Simulation summary

Q: What does r²SCAN give for Hf2CoNiIr2Al2 [P-4m2, no. 115]?
A: The sizes of spin moments (with spin-orbit coupling, Co) is 1.51 μB, the sizes of spin moments (with spin-orbit coupling, Ni) is 0.00 μB and the net spin moment (with spin-orbit coupling) is 0.00 μB per formula unit.

Task: estimate the r²SCAN result for ordered Ta0.5Nb0.5Co [P2_1/m, no. 11] (remark: metallic, and in good metals electrons carry most of the heat).
Answer: bulk over shear modulus 2.54, longitudinal sound speed 5.23 km/s, transverse sound speed 2.66 km/s, mean sound speed 2.98 km/s, Debye temperature 366 K and minimum lattice thermal conductivity 1.0 W/(m K)

Q: What does r²SCAN give for Mg8Rh2Ir [C2/m, no. 12]?
A: The volume is 17.1 Å³ per atom.

Q: What does r2SCAN+U give for CuNbO3F [P-1, no. 2]?
A: The bulk modulus is 110 GPa.

Task: estimate the r2SCAN+rVV10 result for Cs2LiCl3 [C2/c, no. 15].
Answer: mean Bader charge (Cs) 0.86 e, mean Bader charge (Li) 0.90 e and mean Bader charge (Cl) -0.87 e

Q: What does HSE06 give for Sr2PtZrO6 [Fm-3m, no. 225]?
A: The electronic permittivity is 4.72, the refractive index is 2.17, the birefringence is 0.000, the reflectance below the gap is 0.136 and the electronic polarisability is 17.4 Å³ per formula unit.

Task: estimate the r2SCAN+rVV10 result for C16H8Cl3Cu2N4S4Se4 [P-1, no. 2].
Answer: unscreened plasma energy of free electrons 0.81 eV, least unscreened plasma energy over polarisations 0.25 eV, lowest plasmon 0.73 eV, width of clear window above plasmon 0.64 eV, sunlight absorbed by an opaque piece 83 % and daylight through a 10 nm film 71 %

Task: estimate the HSE06 result for CsMnCoCl6 [P312].
Answer: formation energy -1.40 eV per atom